| Crystal | Symmetry | Method | Result |
|---|---|---|---|
| YVO4 | I41/amd | r²SCAN | vib. entropy (50 K) 5.4 J/(mol K); vib. entropy (100 K) 26.4 J/(mol K); vib. entropy (200 K) 75.0 J/(mol K); vib. entropy (298 K) 115.2 J/(mol K); vib. entropy (600 K) 202.2 J/(mol K); vib. entropy (1000 K) 273.6 J/(mol K) |
| monoclinic CrSbO$_5$ | #15 | r2SCAN+U | constant-volume heat capacity at 50 K 18.2 J/(mol K); constant-volume heat capacity at 100 K 50.4 J/(mol K); constant-volume heat capacity at 200 K 98.0 J/(mol K); constant-volume heat capacity at 298 K 125.3 J/(mol K); constant-volume heat capacity at 600 K 157.5 J/(mol K); constant-volume heat capacity at 1000 K 168.0 J/(mol K) |